r²SCAN+rVV10 gives Cr4GaTe8 (F-43m, no. 216) a mean Bader charge (Ga) of 0.67 e, a mean Bader charge (Cr) of 0.99 e and a mean Bader charge (Te) of -0.58 e.

r²SCAN gives Ga5CoTa (P4/mmm, no. 123) an electrons per atom (filled shells, Ta 5d) of 4.2, a band centre from the Fermi level (filled shells, Ta 5d) of -3.22 eV, an electrons per atom (filled shells, Co 3d) of 8.1, a band centre from the Fermi level (filled shells, Co 3d) of -2.13 eV, an electrons per atom (filled shells, Ga 4s) of 1.0 and a band centre from the Fermi level (filled shells, Ga 4s) of -7.51 eV.

GGA-PBE predicts that spinel nickel chromite (Fd-3m, no. 227) has a formation energy of -1.6 eV per atom. In the lab, NiCr2O4 (Fd-3m) shows a formation enthalpy of -1375.7 kJ/mol, or -2.0369 eV/atom (cubic, 298 K).

r²SCAN+rVV10 gives AlAs (110) with a Bi2SiO5 (100) overlayer a shortest distance across of 1.77 Å.

r²SCAN+rVV10 gives BaGaBi3 (Pmn21) a plasma frequency of 3.01 eV, a rms Fermi velocity of 4.84 ×10⁵ m/s, a resistivity times mean free path of 28.8 ×10⁻¹⁶ Ω m², a lowest plasma frequency of 2.70 eV, a highest plasma frequency of 3.35 eV and a resistivity times mean free path along best axis of 24.4 ×10⁻¹⁶ Ω m².

r²SCAN+rVV10 shifted to the HSE06 gap predicts that chromium thiophosphate (P-1, no. 2) has a calculated onset above band gap of 0.30 eV, an onset of direct absorption at 10 per μm of 3.05 eV, a direct absorption at 589 nm of 0.00 per μm and an efficiency of an ideal solar cell 0.5 μm thick by direct absorption of 8.5 %.

r²SCAN+rVV10 predicts that TlCsB2Cl8 (R-3, no. 148) has a distance to the next valence band of 0.23 eV.

r²SCAN+rVV10 predicts that a RuO2 (110) contact to monolayer GaTe has a unrelaxed work of separation of 0.422 J/m², a spacing of 2.36 Å, a work function of the contact of 5.47 eV and a change of vacuum level on adding the sheet of -0.573 eV.

r²SCAN+rVV10, corrected for spin-orbit coupling gives spinel mercury chromium selenide a formation energy of -0.7 eV per atom.

r²SCAN+U gives K2Fe(SO4)2·2H2O (P-1, no. 2) an electrons per atom (filled shells, K 3p) of 6.0, a band centre from the valence band top (filled shells, K 3p) of -12.55 eV, an electrons per atom (filled shells, Fe 3d) of 6.2, a band centre from the valence band top (filled shells, Fe 3d) of -3.13 eV, an electrons per atom (filled shells, H 1s) of 0.3 and a band centre from the valence band top (filled shells, H 1s) of -8.89 eV.

r²SCAN gives lithium perchlorate (Pnma, no. 62) a shear modulus of 18 GPa and a Young's modulus of 45 GPa.

r²SCAN+rVV10 gives Bi2AlBa (Cmcm, no. 63) a unscreened plasma energy of free electrons of 4.20 eV, a least unscreened plasma energy over polarisations of 1.51 eV, a lowest plasmon of 10.58 eV, a sunlight absorbed by an opaque piece of 49 %, a daylight through a 10 nm film of 25 % and a width of hyperbolic range of 0.44 eV.